Calculations on F at an interstitial site in Hf$_2$TaC$_2$ in C2/c with r2SCAN yield a binding energy of an extra fluorine atom to the host lattice of 3.52 eV, a volume occupied by a single inserted F atom of 3.5 Å^3 and a ΔM$_{tot}$ of the cell on adding one F atom of 0.00 μB. Calculations on PdN$_2$F$_2$ in C2/m with r2SCAN+rVV10 (remark: without LO-TO splitting) yield a highest Γ-point phonon frequency of 2403 1/cm.